Calculated properties

1. Ti<sub>5</sub>Nb<sub>2</sub>Pd in I4/mmm, #139: r2SCAN N(E<sub>F</sub>) 1.28 per eV per atom
2. Ni2Rh4GaAl in P4/mmm: r2SCAN N(E<sub>F</sub>) 0.84 per eV per atom
3. BaAuIn<sub>6</sub> in P4/mmm, #123: r2SCAN N(E<sub>F</sub>) 0.30 per eV per atom
4. Li<sub>3</sub>Si<sub>9</sub>B<sub>36</sub>C in R3m, #160: r2SCAN N(E<sub>F</sub>) 0.27 per eV per atom
5. Ca<sub>2</sub>In<sub>3</sub>Ga<sub>2</sub> in C2/m, #12: r2SCAN N(E<sub>F</sub>) 0.45 per eV per atom
6. Sr5Pa3O12 in P-62m: r2SCAN N(E<sub>F</sub>) 0.33 per eV per atom
7. Ca<sub>2</sub>Pd<sub>3</sub>P<sub>3</sub> in Immm, #71: r2SCAN N(E<sub>F</sub>) 0.26 per eV per atom
8. ScMgRhIr in F-43m: r2SCAN N(E<sub>F</sub>) 0.40 per eV per atom
9. Au<sub>2</sub>RhIn in P4/mmm, #123: r2SCAN N(E<sub>F</sub>) 0.23 per eV per atom
10. ScNbAl<sub>2</sub> in P4/mmm, #123: r2SCAN N(E<sub>F</sub>) 0.72 per eV per atom
11. Mg<sub>17</sub>CuAl<sub>11</sub> in Cm, #8: r2SCAN N(E<sub>F</sub>) 0.31 per eV per atom
12. NiPdPtCu in P4mm, #99: r2SCAN N(E<sub>F</sub>) 0.76 per eV per atom